amorphous silicon magnesium boron oxynitride (Si0.68Mg0.26B0.06O0.452N0.839) / r²SCAN+rVV10 (remark: a learned potential made the glass) / mean bond length 1.818 Å / formation energy -1.700 eV/atom